With r2SCAN, we obtain for Au2CsF7 (C2/c) an energy separation between the two highest valence bands of 0.00 eV.

With r2SCAN, we obtain for NaAlSiO4 (P213) an energy separation between the two highest valence bands of 0.00 eV.